Task: estimate the r²SCAN result for Cd2Sn2As3P (space group C2).
Answer: total magnetic moment 0.00 μB per formula unit

Task: estimate the MS1 result for Mn₂BiSb₃ (space group Fmm2) (remark: another spin order may be lower).
Answer: total magnetic moment 6.97 μB per formula unit

Q: What does r²SCAN give for TiMn₃Pd₁₂ (space group P4/mmm)?
A: The total magnetic moment is 0.00 μB per formula unit.

Q: What does BEEF-vdW give for U₂Ni₂Sn (space group P4/mbm) (remark: other calculations of this phase find no net moment)?
A: The total magnetic moment is 1.93 μB per formula unit.

Q: What does r²SCAN give for Tl2CuCrS4 (space group Fddd)?
A: The total magnetic moment is 1.00 μB per formula unit.

Task: estimate the r²SCAN result for Cd₃CrTe₄ (space group I4̄2m).
Answer: total magnetic moment 4.0 μB per formula unit

Q: What does r²SCAN give for CoRuP₂ (space group Pmc2₁)?
A: The total magnetic moment is 0.00 μB per formula unit.

Q: What does optPBE-vdW give for NiAg3 (space group P4/nmm)?
A: The total magnetic moment is 0.37 μB per formula unit.

Task: estimate the AM05+SOC result for MnPtAl (space group P6₃/mmc).
Answer: total magnetic moment 3.62 μB per formula unit

Task: estimate the HSE06+D3 result for TlAgI2 (space group I4/mcm).
Answer: total magnetic moment 0.00 μB per formula unit

Task: estimate the r²SCAN result for Ba₄Ti₃SiO₁₂ (space group R3̄m).
Answer: total magnetic moment 0.00 μB per formula unit

Q: What does TASK give for Fe₆Ga₃Al₂V (space group Immm) (remark: doubtful; another spin order may be lower)?
A: The total magnetic moment is 11.76 μB per formula unit.

Q: What does HSEsol give for Rb₂SbCl₆ (space group P4/mmm)?
A: The total magnetic moment is 0.00 μB per formula unit.

Task: estimate the LDA result for Hf₄ZnSi (space group P4/mcc).
Answer: total magnetic moment 0.00 μB per formula unit

Task: estimate the r²SCAN result for MgCd₂MnS₄ (space group Pm) (remark: another spin order may be lower).
Answer: total magnetic moment 5.00 μB per formula unit

Task: estimate the PBE result for Sn₂TeS₆ (space group P3̄1m).
Answer: total magnetic moment 0.00 μB per formula unit

Task: estimate the r²SCAN result for AgTeF₆ (space group P3̄1c).
Answer: total magnetic moment 0.00 μB per formula unit

Q: What does r2SCAN+rVV10 give for AgCu₂Se₂ (space group P4̄m2)?
A: The total magnetic moment is 0.00 μB per formula unit.

Q: What does rev-vdW-DF2 give for Sn₂SbTe (space group R3̄m)?
A: The total magnetic moment is 0.00 μB per formula unit.

Q: What does PBEsol give for Ir₄Co₆AgRh (space group Fmm2) (remark: doubtful; another spin order may be lower)?
A: The total magnetic moment is 9.48 μB per formula unit.

Task: estimate the WC result for AuBe5-type ZrNi₅ (space group F4̄3m) (remark: doubtful).
Answer: total magnetic moment 0.45 μB per formula unit

Task: estimate the HSE06+D3 result for MgCdTe2 (space group R3m).
Answer: total magnetic moment 0.00 μB per formula unit

Task: estimate the HSE06+D3 result for UNBr (space group P4/nmm).
Answer: total magnetic moment 2.00 μB per formula unit

Q: What does r2SCAN+rVV10 give for KSb (space group P2₁2₁2₁)?
A: The total magnetic moment is 0.00 μB per formula unit.